First-principles data

Cu-La-Ti glass (23 at.% La and 13 at.% Ti, balance Cu) was studied in DFT-r2SCAN (remark: a learned potential made the glass), where its harmonic heat capacity (500 K) equals 0.312 J/(g K) and its harmonic heat capacity (600 K) equals 0.313 J/(g K).
HfNbRh₆ (space group P4/mmm, #123) was studied in DFT-r2SCAN, where its shear modulus equals 146 GPa, its Young's modulus equals 368 GPa, its Poisson ratio equals 0.26, its density equals 12.5 g/cm³, its hydrostatic bulk modulus equals 257 GPa and its universal anisotropy index equals 0.34.
BaNi2SnSb (space group P4/nmm) was studied in DFT-r2SCAN, where its unscreened plasma energy of free electrons equals 4.12 eV, its least unscreened plasma energy over polarisations equals 3.28 eV, its lowest plasmon equals 12.22 eV, its plasmonic quality −ε1/ε2 at 633 nm equals 0.36, its sunlight absorbed by an opaque piece equals 46 % and its daylight through a 10 nm film equals 49 %.
YPd₂Bi (space group Fm3̄m, #225) was studied in DFT-r2SCAN, where its states at the Fermi level per eV per atom of its element (Y 4d) equals 0.43, its states at the Fermi level per eV per atom of its element (Pd 4d) equals 0.13, its states at the Fermi level per eV per atom of its element (Bi 6s) equals 0.028 and its states at the Fermi level per eV per atom of its element (Bi 6p) equals 0.17.
AgAu2F8 (space group C2) was studied in DFT-r2SCAN, where its energy above hull equals 36 meV/atom, its cohesive energy equals 2.73 eV/atom, its density equals 6.61 g/cm³ and its formation energy with spin-orbit coupling equals -1.232 eV/atom.
Within r2SCAN+rVV10, BaAs (space group P6̄m2, #187) is found to have an electron mass (in the ab plane) of 0.70 m_e and an electron mass (along c) of 0.083 m_e.
Sr₃Fe₂RuO₉ (space group P3̄m1, #164) was studied in r2SCAN+U, where its sunlight absorbed by an opaque piece equals 74 %, its daylight through a 10 nm film equals 51 %, its width of hyperbolic range equals 0.00 eV and its mean interband ε2 from 800 to 2500 nm equals 6.6.
Y2Ni3PtIn2 (space group P3m1) was studied in DFT-r2SCAN, where its reflectance (450 nm) equals 47 %, its reflectance (550 nm) equals 54 %, its reflectance (633 nm) equals 56 % and its reflectance (650 nm) equals 57 %.